AlAs₀.₃₁₂₅P₀.₆₈₇₅/ZnS₀.₆₈₇₅Se₀.₀₆₂₅Te₀.₂₅ heterostructure (substrate: Ge(110)) by HSE06 + SOC (remark: this method failed a lab check: barrier for electrons) → conduction band offset of ZnS₀.₆₈₇₅Se₀.₀₆₂₅Te₀.₂₅ with respect to AlAs₀.₃₁₂₅P₀.₆₈₇₅ 0.018 eV
In₀.₄₃₇₅Ga₀.₅₆₂₅As/In₀.₃₇₅Al₀.₅₆₂₅Ga₀.₀₆₂₅As heterostructure (substrate: In₀.₂₅Al₀.₇₅As(001)) by HSE06 + SOC → conduction band offset of In₀.₃₇₅Al₀.₅₆₂₅Ga₀.₀₆₂₅As with respect to In₀.₄₃₇₅Ga₀.₅₆₂₅As 0.571 eV, valence band offset of In₀.₄₃₇₅Ga₀.₅₆₂₅As with respect to In₀.₃₇₅Al₀.₅₆₂₅Ga₀.₀₆₂₅As 0.315 eV, computed bandgap of In₀.₄₃₇₅Ga₀.₅₆₂₅As 0.743 eV, computed bandgap of In₀.₃₇₅Al₀.₅₆₂₅Ga₀.₀₆₂₅As 1.63 eV
AlAs₀.₃₁₂₅P₀.₆₈₇₅/Al₀.₉₃₇₅Ga₀.₀₆₂₅P heterostructure (substrate: In₀.₀₆₂₅Ga₀.₉₃₇₅P(001)) by HSE06 + SOC → conduction band offset of Al₀.₉₃₇₅Ga₀.₀₆₂₅P with respect to AlAs₀.₃₁₂₅P₀.₆₈₇₅ 0.014 eV, valence band offset of AlAs₀.₃₁₂₅P₀.₆₈₇₅ with respect to Al₀.₉₃₇₅Ga₀.₀₆₂₅P 0.242 eV, computed bandgap of AlAs₀.₃₁₂₅P₀.₆₈₇₅ 1.990 eV, computed bandgap of Al₀.₉₃₇₅Ga₀.₀₆₂₅P 2.246 eV
LaAl₀.₇₅Sc₀.₂₅O₃/AgSbO₃ heterostructure (substrate: LaAl₀.₇₅Sc₀.₂₅O₃(001)) by a dielectric-dependent hybrid + SOC (remark: this method failed a lab check: barrier for electrons) → conduction band offset of AgSbO₃ with respect to LaAl₀.₇₅Sc₀.₂₅O₃ -4.13 eV
KNbO₃/PbTiO₃ heterostructure (substrate: PbTiO₃(001)) by a dielectric-dependent hybrid + SOC (remark: this method failed a lab check: barrier for electrons) → conduction band offset of PbTiO₃ with respect to KNbO₃ 0.535 eV
In₀.₇₅Al₀.₂₅P/Si₀.₀₃₁₂₅Ge₀.₉₆₈₇₅ heterostructure (substrate: Ge(110)) by HSE06 + SOC (remark: this method failed a lab check: barrier for electrons) → conduction band offset of Si₀.₀₃₁₂₅Ge₀.₉₆₈₇₅ with respect to In₀.₇₅Al₀.₂₅P -0.218 eV
GaAs₀.₅₆₂₅P₀.₄₃₇₅/GaAs₀.₉₃₇₅P₀.₀₆₂₅ heterostructure (substrate: GaAs₀.₅₆₂₅P₀.₄₃₇₅(001)) by HSE06 + SOC → conduction band offset of GaAs₀.₉₃₇₅P₀.₀₆₂₅ with respect to GaAs₀.₅₆₂₅P₀.₄₃₇₅ -0.220 eV, valence band offset of GaAs₀.₅₆₂₅P₀.₄₃₇₅ with respect to GaAs₀.₉₃₇₅P₀.₀₆₂₅ -0.242 eV, computed bandgap of GaAs₀.₅₆₂₅P₀.₄₃₇₅ 1.924 eV, computed bandgap of GaAs₀.₉₃₇₅P₀.₀₆₂₅ 1.461 eV
β-Al₀.₂₅Ga₁.₇₅O₃/β-Al₀.₇₅In₀.₂₅GaO₃ heterostructure (substrate: β-Al₀.₇₅Ga₁.₂₅O₃(001)) by a dielectric-dependent hybrid + SOC → conduction band offset of β-Al₀.₇₅In₀.₂₅GaO₃ with respect to β-Al₀.₂₅Ga₁.₇₅O₃ 0.201 eV, computed bandgap of β-Al₀.₂₅Ga₁.₇₅O₃ 5.41 eV, computed bandgap of β-Al₀.₇₅In₀.₂₅GaO₃ 5.61 eV
β-AlIn₀.₅Ga₀.₅O₃/β-Al₀.₇₅Ga₁.₂₅O₃ heterostructure (substrate: β-Ga₂O₃(001)) by a dielectric-dependent hybrid + SOC → conduction band offset of β-Al₀.₇₅Ga₁.₂₅O₃ with respect to β-AlIn₀.₅Ga₀.₅O₃ 0.455 eV, computed bandgap of β-AlIn₀.₅Ga₀.₅O₃ 5.14 eV, computed bandgap of β-Al₀.₇₅Ga₁.₂₅O₃ 5.71 eV
Ge/GaP0.5Sb0.5 on GaAs(110) by HSE06 + SOC (remark: this method failed a lab check: barrier for electrons) → conduction band offset of GaP₀.₅Sb₀.₅ with respect to Ge 0.155 eV
β-AlIn₀.₂₅Ga₀.₇₅O₃/β-In₀.₂₅Ga₁.₇₅O₃ heterostructure (substrate: β-Ga₂O₃(001)) by a dielectric-dependent hybrid + SOC → conduction band offset of β-In₀.₂₅Ga₁.₇₅O₃ with respect to β-AlIn₀.₂₅Ga₀.₇₅O₃ -0.701 eV, computed bandgap of β-AlIn₀.₂₅Ga₀.₇₅O₃ 5.706 eV, computed bandgap of β-In₀.₂₅Ga₁.₇₅O₃ 4.863 eV
Si0.15625Ge0.84375/Si on Si(001) by HSE06 + SOC → conduction band offset of Si with respect to Si₀.₁₅₆₂₅Ge₀.₈₄₃₇₅ -0.314 eV, valence band offset of Si₀.₁₅₆₂₅Ge₀.₈₄₃₇₅ with respect to Si 0.884 eV, computed bandgap of Si₀.₁₅₆₂₅Ge₀.₈₄₃₇₅ 0.552 eV, computed bandgap of Si 1.12 eV
In₀.₂₅Al₀.₇₅As₀.₆₂₅P₀.₃₇₅/GaAs heterostructure (substrate: GaAs(001)) by HSE06 + SOC → conduction band offset of GaAs with respect to In₀.₂₅Al₀.₇₅As₀.₆₂₅P₀.₃₇₅ -0.147 eV, valence band offset of In₀.₂₅Al₀.₇₅As₀.₆₂₅P₀.₃₇₅ with respect to GaAs -0.522 eV, computed bandgap of In₀.₂₅Al₀.₇₅As₀.₆₂₅P₀.₃₇₅ 1.97 eV, computed bandgap of GaAs 1.30 eV
GaAs0.625P0.375/ZnS0.0625Se0.9375 on Ge(110) by HSE06 + SOC (remark: this method failed a lab check: barrier for electrons) → conduction band offset of ZnS₀.₀₆₂₅Se₀.₉₃₇₅ with respect to GaAs₀.₆₂₅P₀.₃₇₅ -0.080 eV
In₀.₅Ga₀.₅As/In₀.₅Al₀.₃₇₅Ga₀.₁₂₅As₀.₆₂₅Sb₀.₃₇₅ heterostructure (substrate: InP(001)) by HSE06 + SOC → conduction band offset of In₀.₅Al₀.₃₇₅Ga₀.₁₂₅As₀.₆₂₅Sb₀.₃₇₅ with respect to In₀.₅Ga₀.₅As 0.532 eV, valence band offset of In₀.₅Ga₀.₅As with respect to In₀.₅Al₀.₃₇₅Ga₀.₁₂₅As₀.₆₂₅Sb₀.₃₇₅ -0.254 eV, computed bandgap of In₀.₅Ga₀.₅As 0.652 eV, computed bandgap of In₀.₅Al₀.₃₇₅Ga₀.₁₂₅As₀.₆₂₅Sb₀.₃₇₅ 0.931 eV
β-In₀.₅Ga₁.₅O₃/β-Al₀.₂₅In₀.₂₅Ga₁.₅O₃ heterostructure (substrate: β-In₀.₅Ga₁.₅O₃(−201)) by a dielectric-dependent hybrid + SOC → conduction band offset of β-Al₀.₂₅In₀.₂₅Ga₁.₅O₃ with respect to β-In₀.₅Ga₁.₅O₃ 0.120 eV, computed bandgap of β-In₀.₅Ga₁.₅O₃ 4.42 eV, computed bandgap of β-Al₀.₂₅In₀.₂₅Ga₁.₅O₃ 4.64 eV